DFT results

tetragonal BaCdSb$_2$ (No. 129) / PBEsol / conventional cell volume: 245.3 Å³ / number of atoms in the cell: 8
orthorhombic Bi$_2$Eu$_5$Ge$_2$ (No. 64) / PBE+U / volume of the unit cell: 1208 Å³ / number of atoms in the cell: 36